First-principles data

Task: estimate the MEAM (force field) result for hexagonal MnFe(11-20) [P-6m2] (7.3 Å film).
Answer: surface formation energy 1.92 J/m²

Q: What does HSE06 give for an oxygen vacancy adjacent to an oxygen vacancy (V_O–V_O) in rhombohedral LAO?
A: The binding energy (positive = bound) for neutral defects is 0.30 eV.